compound	space group	case	theory	remark	E_f [eV]
Ca3SbBr3	Pm-3m, No. 221	neutral antimony-on-bromine antisite defect (Sb_Br), vs. pure elements, 28 atoms/cell	PBEsol+D3(BJ)-ATM	doubtful: it includes the strain energy of another functional's geometry	4.47